[PBE+U] NiZnGe2O6 (space group C2/c): volume of the conventional unit cell (Z = 4) = 458.4 Å³
[r2SCAN meta-GGA] CoPd3Ni2Si3 (space group I-4m2): unit cell volume (Z = 2) = 255.8 Å³
[DFT (PBEsol)] Rh6Ni5Pt3 (space group Amm2): conventional cell volume = 359.7 Å³, number of formula units Z = 2
[DFT (PBE)] scandium aluminate (space group R3c): unit-cell volume (hexagonal axes, 30 atoms) = 302.5 Å³
[r2SCAN meta-GGA] YScPtZn (space group F-43m): volume of the conventional unit cell = 317.9 Å³, number of atoms in the cell = 16
[r2SCAN meta-GGA] Cs3CdO2(NO3) (space group P-1): conventional cell volume = 457.4 Å³, number of atoms in the cell = 20, volume per atom = 22.87 Å³
[BLYP] alpha-lanthanum dicarbide: unit cell volume = 107.8 Å³, number of formula units Z = 2
[DFT (PBEsol)] YAgSb2 (space group P4/nmm): cell volume V = 187.9 Å³, number of formula units Z = 2
[SevenNet-l3i5 (machine-learned potential)] Ga2PAs (space group P3m1): unit cell volume (4 atoms) = 88.60 Å³, volume per atom = 22.15 Å³
[r2SCAN+U] Rb2NiPu3O12 (space group P-1): cell volume = 303.7 Å³, number of formula units Z = 1
[r2SCAN+rVV10] PbV2O5 (space group Pmmn): unit-cell volume (16 atoms) = 205.6 Å³, volume per atom = 12.85 Å³
[r2SCAN+D3(BJ)] ScSbSeTe2 (space group R-3m): unit-cell volume (hexagonal axes) = 874.6 Å³, number of atoms in the cell = 30
[HSE06 hybrid DFT] CaMg2Ga2N4 (space group Cm): cell volume = 224.6 Å³, number of formula units Z = 2, volume per atom = 12.48 Å³
[r2SCAN meta-GGA] ScAgTiSeS3 (space group C2/m): unit cell volume (Z = 4) = 596.1 Å³, volume per atom = 21.29 Å³
[DFT-LDA] beta-NiZn (space group Pm-3m): unit cell volume = 22.07 Å³, number of atoms in the cell = 2, volume per atom = 11.04 Å³
[PET-OMat-S (machine-learned potential)] Mo5S6 (space group P-31c): volume of the unit cell (Z = 2) = 340.1 Å³, volume per atom = 15.46 Å³